Simulation summary

Within HISS, monoclinic intermetallic CoPt2 (No. 12) is found to have a unit cell volume (6 atoms) of 87.45 Å³. Within PBE, NbV (Cmmm) is found to have a unit cell volume (4 atoms) of 63.58 Å³. cubic NaBaF3 (sodium barium fluoride) (No. 221) was studied in AM05, where its unit cell volume equals 75.68 Å³, its number of formula units Z equals 1 and its volume per atom equals 15.14 Å³. orthorhombic La2PdGe3 (lanthanum palladium germanide) (No. 44) was studied in r2SCAN, where its volume of the conventional unit cell (Z = 2) equals 278.6 Å³ and its volume per atom equals 23.22 Å³. Within PET-OMat-S (machine-learned potential), Ti2NBr (P-6m2) is found to have a conventional cell volume (Z = 1) of 54.79 Å³. monoclinic Al3C2HfN2 (No. 12) was studied in r2SCAN, where its cell volume V equals 163.8 Å³ and its number of atoms in the cell equals 16. monoclinic As3Mg3Pb2Sb3Sn (No. 8) was studied in PET-MAD-S 1.6 (machine-learned potential), where its unit cell volume (24 atoms) equals 766.8 Å³. Within LDA, SiGe9 (R3m) is found to have a cell volume (hexagonal axes, 30 atoms) of 658.3 Å³.